Sc2Si5Sb3 [Cmcm] (no spin) was studied in r2SCAN+rVV10, where its density equals 3.94 g/cm³, its cohesive energy equals 4.40 eV/atom and its states at Fermi level equals 0.117 per eV per atom.
A P-site vacancy (V_P) in ZrP2S6 [No. 84] (optimal growth conditions for forming the defect) was studied in r2SCAN with HSE06 band edges, where its formation energy with Fermi level in mid gap equals 1.73 eV.
Within PET-MAD-S 1.6 (machine-learned potential), La3Pd2Ge4 [No. 12] is found to have an elastic Debye temperature of 252.6 K.
LiMnS2 [No. 58] was studied in DFT (r2SCAN), where its net magnetic moment equals 0.00 μB/atom.
Within DFT (r2SCAN), Y2Ni4CuP3 [No. 115] is found to have a calculated band gap of 0.00 eV.
Within DFT (r2SCAN), Ag2InGaSeTe3 [No. 1] is found to have a density of 5.812 g/cm³, a mean distance to the nearest neighbour of 2.599 Å, a lattice constant a of 6.317 Å, a lattice constant b of 6.373 Å, a lattice constant c of 7.544 Å and a mean distance from Ga to its 4 nearest neighbours of 2.591 Å.
Within DFT (r2SCAN), YCo2As2 [No. 139] is found to have a colour CIELAB (L*) of 73, a colour CIELAB (a*) of 0.00, a colour CIELAB (b*) of 2 and a colour CIELAB (C*) of 2.
Zr6N5 [No. 12] was studied in DFT (r2SCAN), where its formation energy equals -1.79 eV/atom.
Tl4CdV5O15Cl [No. 75] was studied in DFT (r2SCAN), where its bulk modulus equals 37 GPa.
A Hg-on-Se antisite (Hg_Se) in BaHgSe2 [No. 26] (Wyckoff position 2a at (0, 0.23, 0.62), chemical potentials most favourable to the defect) was studied in r2SCAN+rVV10 with HSE06 band edges, where its formation energy with Fermi level at valence band top (charge +2) equals -0.86 eV, its formation energy with Fermi level at valence band top (charge +1) equals 0.35 eV, its formation energy with Fermi level at valence band top (charge 0) equals 1.33 eV, its formation energy with Fermi level at valence band top (charge -1) equals 2.87 eV and its formation energy with Fermi level at valence band top (charge -2) equals 4.20 eV.
KCrO2 [No. 166] (evaluated at temperature T = 600 K) was studied in r2SCAN+U, where its lattice thermal conductivity (a) equals 12 W/(m K), its lattice thermal conductivity (b) equals 12 W/(m K) and its lattice thermal conductivity (c) equals 6.1 W/(m K).
C13H16I2N4O [No. 2] was studied in r2SCAN+rVV10, where its electrons per atom (filled shells, N 2p) equals 3.0, its band centre from the valence band top (filled shells, N 2p) equals -6.52 eV, its electrons per atom (filled shells, I 5p) equals 5.7 and its band centre from the valence band top (filled shells, I 5p) equals -0.45 eV.
Within DFT (r2SCAN), MgCdSc3Ag [No. 139] (+2% (110) biaxial strain, out-of-plane dimension fixed) is found to have a density of states within about 0.4 eV of the Fermi level of 0.895 states/eV per atom, an energy relative to the unstrained cell of 7.928 meV/atom and a mean in-plane stress, positive in tension of 2.789 GPa.
Within r2SCAN+rVV10, C3H10N9NaO5 [No. 7] is found to have a bulk modulus of 27 GPa.
Within DFT (r2SCAN), Sc5Se6 [No. 12] is found to have a plasma frequency of 3.85 eV, a rms Fermi velocity of 5.06 ×10⁵ m/s, a resistivity times mean free path of 17.6 ×10⁻¹⁶ Ω m², a lowest plasma frequency of 3.49 eV, a highest plasma frequency of 4.30 eV and a resistivity times mean free path along best axis of 14.3 ×10⁻¹⁶ Ω m².
Ru5Cu [P-62m] was studied in PET-MAD-S 1.6 (machine-learned potential), where its lowest optical phonon at the zone centre (negative if imaginary) equals 163.6 cm⁻¹.
Within DFT (r2SCAN), CaNiAsH2 [No. 194] is found to have a width of hyperbolic range of 0.00 eV and a mean interband ε2 from 800 to 2500 nm of 16.
Within DFT (r2SCAN), Ta4NiP [No. 124] is found to have a resistivity at 300 K (a) of 79 μΩ cm and a resistivity at 300 K (c) of 38 μΩ cm.
Within MACE-MPA-0 (a learned potential that was trained on PBE), at its own relaxed structure and not DFT's, B1 ThC is found to have a volume of 19.1 Å³/atom.
Within DFT (r2SCAN), Pd6Ag3Sb [No. 11] is found to have a shear modulus of 39 GPa and a Young's modulus of 106 GPa.
Zr3Nb2Ge3 [No. 63] was studied in DFT (r2SCAN), where its formation energy equals -0.80 eV/atom.
HgVC4N4S4 [I-4] was studied in MACE-MPA-0 (machine-learned potential) (remark: doubtful: it relaxed to a cell whose proportions differ from the given one's by over 8%), where its bulk modulus equals 17 GPa.
RbAg2MoBr8 [No. 2] was studied in r2SCAN+U+rVV10, where its mean Bader charge (Rb) equals 0.86 e, its mean Bader charge (Ag) equals 0.60 e, its mean Bader charge (Mo) equals 1.60 e and its mean Bader charge (Br) equals -0.46 e.
Within r2SCAN+rVV10, RbB5O6(OH)4·2H2O [No. 41] is found to have an electrons per atom (filled shells, Rb 4p) of 6.0, a band centre from the valence band top (filled shells, Rb 4p) of -7.37 eV, an electrons per atom (filled shells, H 1s) of 0.4, a band centre from the valence band top (filled shells, H 1s) of -6.02 eV, an electrons per atom (filled shells, B 2p) of 1.1 and a band centre from the valence band top (filled shells, B 2p) of -4.45 eV.
Within HSE06+SOC, the Hg0.125Zn0.875S0.5625Te0.4375/Hg0.5Mg0.5S0.625Te0.375 heterojunction on a (001) InP substrate is found to have an electron barrier from the first layer into the second of -0.618 eV, a hole barrier from the first layer into the second of 0.023 eV, a calculated first layer's gap of 1.730 eV and a calculated second layer's gap of 1.134 eV.
Within DFT (r2SCAN), a Bi atom occupying a Zr site (Bi_Zr) in a-ZrO2 (averaged over sites, EF = E_VBM, chemical potentials from rhombohedral Bi and ω-phase Zr) (remark: the same calculation in HSE06 failed its lab check; a learned potential made the glass) is found to have a formation energy (charge +1) of 7.48 eV, a formation energy (charge 0) of 8.60 eV, a formation energy (charge -1) of 9.49 eV and a formation energy (charge -2) of 13.37 eV.
Sr2VWO6 [No. 12] was studied in r2SCAN+U, where its mean Bader charge (Sr) equals 1.63 e, its mean Bader charge (V) equals 1.95 e, its mean Bader charge (W) equals 2.84 e and its mean Bader charge (O) equals -1.34 e.
Within r2SCAN+rVV10, the GaSe(010) surface [No. 61] is found to have a surface energy of 0.48 J/m2.
Rb2Cd2InCl7 [No. 139] was studied in r2SCAN+rVV10, where its energy above hull equals 46 meV/atom, its cohesive energy equals 2.99 eV/atom and its density equals 3.61 g/cm³.
Within hybrid DFT (HSE06), YNi2Si2 [I4/mmm] is found to have a lowest optical phonon at the zone centre (negative if imaginary) of 136.2 cm⁻¹.
Within r2SCAN+rVV10, C15H12N2O3 [No. 4] is found to have a formation energy of -0.08 eV/atom.
Interstitial H in AgCu2PS4 [Pmn21] was studied in r2SCAN with HSE06 band edges, where its transition level above valence band (+1/-1) equals 1.00 eV and its transition level below conduction band (+1/-1) equals 1.42 eV.